Sc4BN5 [R-3m]; MACE-MPA-0 (machine-learned potential); unit cell volume (hexagonal axes, 30 atoms) 313.3 Å³; volume per atom 10.44 Å³
wurtzite gallium(III) phosphide [P63mc]; r2SCAN meta-GGA; cell volume V (Z = 2) 82.24 Å³
Ag3Ni2O4 [P63/mmc]; r2SCAN meta-GGA; volume of the unit cell (18 atoms) 208.8 Å³
KMnF5 [P4/mmm]; r2SCAN meta-GGA; conventional cell volume 108.5 Å³; number of atoms in the cell 7
Cd2SeS [Pmc21]; DFT (PBEsol); volume of the conventional unit cell 211.8 Å³; number of atoms in the cell 8; volume per atom 26.48 Å³
Ta3W [Cmmm]; DFT (PBE); unit cell volume (8 atoms) 141.4 Å³
InGaAl2O6 [Cm]; DFT (PBE); cell volume (20 atoms) 223.8 Å³; volume per atom 11.19 Å³
Mg2SeS [P-4m2]; r2SCAN+rVV10; unit cell volume 96.88 Å³; number of formula units Z 1
Pb3MgSnSe5 [R3m]; r2SCAN meta-GGA; volume of the conventional unit cell (hexagonal axes, Z = 3) 818.5 Å³
Na3LiTeO5 [P-1]; r2SCAN meta-GGA; volume of the unit cell 233.8 Å³; number of formula units Z 2
Cs2NaGaP2 [Ibam]; HSEsol; cell volume 683.5 Å³; number of formula units Z 4
Mg2NiRh2Sn4 [P-3m1]; r2SCAN meta-GGA; volume of the unit cell 182.5 Å³; number of atoms in the cell 9